r²SCAN gives MnPb$_{2}$ (I4/mcm, tetragonal) (remark: not the ground state) a magnetic moment of 3.74 μB/formula unit.
GGA-PBEsol gives CaCoFeGe2 (I-4m2, no. 119) a magnetic moment of 0.27 μB/formula unit.
PBEsol+SOC predicts that CoCu$_{3}$Pt$_{2}$ (Pmmm, orthorhombic) (remark: another spin order may be lower) has a magnetic moment of 2.32 μB/formula unit.
r²SCAN gives Nb5SiB2 (I4/mcm) a magnetic moment of 0.00 μB/formula unit.
MGGAC gives Au$_{2}$CoSc$_{3}$ (P4/mmm, tetragonal) (remark: other calculations of this phase find no net moment) a magnetic moment of 0.56 μB/formula unit.
GGA-PBE predicts that B$_{2}$CaF$_{4}$O$_{2}$ (Fdd2, orthorhombic) has a magnetic moment of 0.00 μB/formula unit.
r2SCAN+U predicts that BaCu$_{14}$O$_{8}$ (Pban, orthorhombic) has a magnetic moment of 0.00 μB/formula unit.
HSE predicts that ClCsF$_{2}$ (R$\bar{3}$m, rhombohedral) has a magnetic moment of 0.00 μB/formula unit.
r²SCAN predicts that As$_{4}$Ba$_{2}$NbO$_{2}$Ti$_{3}$ (Cmmm, orthorhombic) has a magnetic moment of 0.00 μB/formula unit.
DFT-LDA predicts that FeScTa$_{2}$ (P4/mmm, tetragonal) (remark: another spin order may be lower) has a magnetic moment of 0.54 μB/formula unit.
r²SCAN predicts that B$_{4}$NTiY$_{2}$ (P6$_{3}$/mmc, hexagonal) has a magnetic moment of 0.00 μB/formula unit.
r²SCAN gives Sr3Ni2O5 (Cmmm) a magnetic moment of 0.09 μB/formula unit.